Calculated properties

Q: What does r2SCAN meta-GGA give for Cu12ZnGe3 (P4/mmm)?
A: The Cu–Cu nearest-neighbor distance is 2.57 Å, the first-neighbor distance r(Cu–Zn) is 2.57 Å and the first-neighbor distance r(Cu–Ge) is 2.58 Å.

Task: estimate the r2SCAN meta-GGA result for cubic Ag6MgSr12 (Im-3).
Answer: Ag–Ag nearest-neighbor distance 2.79 Å, first-neighbor distance r(Sr–Ag) 3.18 Å and first-neighbor distance r(Sr–Mg) 4.01 Å

Q: What does r2SCAN meta-GGA give for orthorhombic Zn2V (Cmcm)?
A: The V–V nearest-neighbor distance is 2.55 Å and the Zn–Zn nearest-neighbor distance is 2.61 Å.

Task: estimate the r2SCAN meta-GGA result for La2Rh4P3 (I-4m2).
Answer: first-neighbor distance r(Rh–P) 2.30 Å and first-neighbor distance r(La–P) 3.09 Å

Task: estimate the r2SCAN meta-GGA result for tetragonal AuTa2 (I4/mmm).
Answer: Au–Au nearest-neighbor distance 2.82 Å and Ta–Ta nearest-neighbor distance 2.82 Å

Task: estimate the r2SCAN meta-GGA result for monoclinic RuMgSr2O6 (C2/m).
Answer: first-neighbor distance r(Ru–O) 1.91 Å, first-neighbor distance r(Mg–O) 2.03 Å and first-neighbor distance r(Sr–O) 2.58 Å

Task: estimate the r²SCAN+rVV10 result for rhombohedral Ca3SbP (R3c).
Answer: first-neighbor distance r(Ca–P) 2.77 Å and first-neighbor distance r(Ca–Sb) 3.14 Å

Q: What does r2SCAN meta-GGA give for rhombohedral GaAcF6 (R-3m)?
A: The first-neighbor distance r(Ga–F) is 1.88 Å and the first-neighbor distance r(Ac–F) is 2.65 Å.

Q: What does r2SCAN meta-GGA give for PaPdCu4 (F-43m)?
A: The Cu–Cu nearest-neighbor distance is 2.46 Å, the first-neighbor distance r(Pa–Cu) is 2.91 Å and the first-neighbor distance r(Pd–Cu) is 2.91 Å.

Q: What does r2SCAN meta-GGA give for Sc11Mg9Ag4 (Cmmm)?
A: The first-neighbor distance r(Sc–Ag) is 2.82 Å, the first-neighbor distance r(Mg–Ag) is 3.03 Å, the Mg–Mg nearest-neighbor distance is 3.08 Å and the first-neighbor distance r(Sc–Mg) is 3.09 Å.

Q: What does r2SCAN meta-GGA give for trigonal Ag3MgLa2 (P-3m1)?
A: The first-neighbor distance r(Mg–Ag) is 2.92 Å and the first-neighbor distance r(La–Ag) is 3.13 Å.

Task: estimate the r2SCAN meta-GGA result for orthorhombic Sn2Ga7In (Cmmm).
Answer: Ga–Ga nearest-neighbor distance 2.57 Å, first-neighbor distance r(Ga–Sn) 2.93 Å and first-neighbor distance r(In–Ga) 3.06 Å

Q: What does r2SCAN meta-GGA give for monoclinic InAc2TbO6 (P21/c)?
A: The first-neighbor distance r(In–O) is 2.18 Å, the first-neighbor distance r(Tb–O) is 2.26 Å and the first-neighbor distance r(Ac–O) is 2.48 Å.

Q: What does r2SCAN meta-GGA give for Ti6NiSn2 (P-62m)?
A: The first-neighbor distance r(Ti–Ni) is 2.44 Å and the first-neighbor distance r(Ti–Sn) is 2.85 Å.

Task: estimate the r2SCAN meta-GGA result for tetragonal PdRh6Ru (P4/mmm).
Answer: Rh–Rh nearest-neighbor distance 2.66 Å, first-neighbor distance r(Ru–Rh) 2.66 Å and first-neighbor distance r(Rh–Pd) 2.69 Å

Q: What does r²SCAN+rVV10 give for orthorhombic C4H7AgN2O3 (C2221)?
A: The first-neighbor distance r(N–H) is 1.01 Å, the first-neighbor distance r(C–H) is 1.09 Å, the first-neighbor distance r(C–O) is 1.24 Å and the first-neighbor distance r(Ag–O) is 2.10 Å.

Task: estimate the r2SCAN meta-GGA result for Mg6Co2In (Immm).
Answer: Co–Co nearest-neighbor distance 2.18 Å, first-neighbor distance r(Mg–Co) 2.62 Å and first-neighbor distance r(Mg–In) 2.90 Å

Task: estimate the r²SCAN+rVV10 result for rhombohedral Nb6LaKCl18 (R3).
Answer: first-neighbor distance r(Nb–Cl) 2.45 Å, first-neighbor distance r(La–Cl) 2.77 Å and first-neighbor distance r(K–Cl) 3.33 Å

Q: What does r2SCAN meta-GGA give for tetragonal Rh6WTi (P4/mmm)?
A: The Rh–Rh nearest-neighbor distance is 2.68 Å, the first-neighbor distance r(W–Rh) is 2.69 Å and the first-neighbor distance r(Ti–Rh) is 2.70 Å.

Q: What does r2SCAN meta-GGA give for trigonal CaEuO2H2Br2 (P3m1)?
A: The first-neighbor distance r(O–H) is 0.97 Å, the first-neighbor distance r(Ca–O) is 2.40 Å, the first-neighbor distance r(Eu–O) is 2.43 Å and the first-neighbor distance r(H–Br) is 2.82 Å.

Task: estimate the r2SCAN meta-GGA result for monoclinic ZnRhY2 (P21/m).
Answer: first-neighbor distance r(Rh–Zn) 2.68 Å, first-neighbor distance r(Y–Rh) 2.92 Å and first-neighbor distance r(Y–Zn) 2.94 Å

Task: estimate the r2SCAN meta-GGA result for triclinic Zn4Cu2Ni5 (P-1).
Answer: first-neighbor distance r(Cu–Zn) 2.46 Å, first-neighbor distance r(Ni–Zn) 2.48 Å and first-neighbor distance r(Ni–Cu) 2.50 Å

Q: What does r²SCAN+rVV10 give for monoclinic BiTlRb2Br6 (P21/c)?
A: The first-neighbor distance r(Bi–Br) is 2.85 Å, the first-neighbor distance r(Tl–Br) is 3.18 Å and the first-neighbor distance r(Rb–Br) is 3.40 Å.

Q: What does r2SCAN meta-GGA give for orthorhombic AlGa2AuSr (Imm2)?
A: The first-neighbor distance r(Au–Al) is 2.59 Å, the first-neighbor distance r(Au–Ga) is 2.61 Å, the Ga–Ga nearest-neighbor distance is 2.63 Å and the first-neighbor distance r(Sr–Ga) is 3.29 Å.